Simulation summary

1. LiSmCu2P2 [P-3m1]: r2SCAN critical temperature Tc (Coulomb pseudopotential μ* = 0.10, 4f moments excluded) 0.00 K, critical temperature Tc (Coulomb pseudopotential μ* = 0.16, 4f moments excluded) 0.00 K